{"formula": "KTl₃Br₄", "sg": "Cmmm", "xc": "r2SCAN+rVV10", "energy above hull (E_hull) [meV/atom]": 26, "atomisation energy per atom [eV atom⁻¹]": 2.92, "ρ [g/cm^3]": 5.64, "formation energy with SOC [eV atom⁻¹]": -1.120}
{"formula": "ZnPo", "sg": "F-43m", "xc": "r2SCAN, without spin-orbit coupling, over all directions", "me* [mₑ]": 0.02}
{"formula": "ScZr4Pt5Sn5", "sg": "R3m", "xc": "r²SCAN", "per-atom electron population of the occupied Sc(3d) states": 1.7, "EF-referenced center of mass of the occupied Sc 3d partial DOS [eV]": -1.85, "per-atom electron population of the occupied Zr(4d) states": 2.9, "EF-referenced center of mass of the occupied Zr 4d partial DOS [eV]": -2.17, "per-atom electron population of the occupied Pt(5d) states": 8.9, "EF-referenced center of mass of the occupied Pt 5d partial DOS [eV]": -3.70}
{"formula": "InAs₃O₉", "sg": "Cc", "xc": "r²SCAN", "largest longitudinal component of the piezoelectric stress tensor in any direction [C m⁻²]": 0.28, "maximum longitudinal piezoelectric strain constant [pC/N]": 7.6, "max. shear d coefficient [pC/N]": 11.4, "magnitude of dh [pC/N]": 3.6, "effective g33 along the optimum direction [mV m/N]": 132, "(k_t²)_max [%]": 2.7}
{"formula": "Mn₂Ni₉Ir", "sg": "P4/mmm", "xc": "r²SCAN", "nearest-neighbour Mn–Ni distance [Å]": 2.50, "nearest-neighbour Ni–Ir distance [Å]": 2.52, "smallest nickel–nickel separation d_min [Å]": 2.52}
{"formula": "VCo₃Ge₃Si", "sg": "R3", "xc": "PET-OMat-S (machine-learned potential)", "remark": "without LO-TO splitting", "ω_max(Γ) [cm^-1]": 387}
{"formula": "Hf₃ZrCu₂", "sg": "P4mm", "xc": "r²SCAN", "N_5d(EF) of Hf in states/(eV·Hf atom)": 0.39, "N_4d(EF) of Zr in states/(eV·Zr atom)": 0.48, "N_3d(EF) of Cu in states/(eV·Cu atom)": 0.061}
{"formula": "Ba₄PtO₆", "sg": "R3̄c", "case": "at 600 K", "xc": "r²SCAN", "median phonon MFP for thermal transport [nm]": 9.1, "κ-weighted median phonon speed [km s⁻¹]": 2.0, "median phonon scattering time for heat-carrying modes [ps]": 4.4}